Computed values

CaCu3S3 (R-3), neutral S vacancy, 28-atom cell / r2SCAN / mean outward relaxation of the nearest neighbours around the defect 0.622 Å / largest host-atom relaxation distance 0.729 Å
Hf2ZnSbAs2 (P-4m2) / LDA / calculated density 10.29 g/cm³ / formation energy with respect to competing phases 86 meV per atom / total density of states (TDOS) at E_F 0.41 per eV per atom
CuP3O9 (Cc) / r2SCAN and HSE06 / high-frequency dielectric constant ε_∞ 3.74 / lattice contribution to the permittivity ε_latt 3.77 / refraction index 1.93 / optical birefringence 0.164 / sub-gap reflectivity R 0.101 / electronic polarisability 17.4 Å³ per formula unit
monoclinic FeTh2S5 (C2/c), absolute temperature 300 K / r2SCAN / median mean free path of heat carriers 31 nm / median speed of heat-carrying phonons 2.2 km/s / median lifetime of heat-carrying phonons 11 ps
CmO2 (Fm-3m) / r2SCAN / DOS at E_F 0.64 per eV per atom
monoclinic Na4AgF4Br (Cm) / r2SCAN / ΔH_f -2.3 eV per atom
YGa5 (Cmmm) / r2SCAN / cell volume per atom 19 Å^3/atom
Sc2MgPd3 (P4/mmm) / r2SCAN / shear modulus G 38.3 GPa / E-modulus 103 GPa / Poisson's ratio (μ) 0.35 / calculated density 6.97 g/cm³ / B 112 GPa / elastic anisotropy index Aᵁ 0.38
cubic GaSi23 (Pm-3n), (100) slab, terminated by 2 Si, with 4 Si beneath and, on the other side, GaSi6-terminated, with 2 Si beneath / r2SCAN / avg. surface energy γ_s 1.19 J m-2 / isotropic part of the mean tensile surface stress -1.1 N/m
Cd4Zn2Se5Te (P3m1), at 1.5 GPa / PBEsol (remark: without LO-TO splitting) / highest optical phonon frequency at Γ 223 cm-1
triclinic PdSe2Br6 (P-1), P = 1 GPa / M06-2X / calculated minimum vertical band gap 4.837 eV
monoclinic Cd3In2Cl8 (C2/m) / HSE06 / calculated bandgap energy 3.7 eV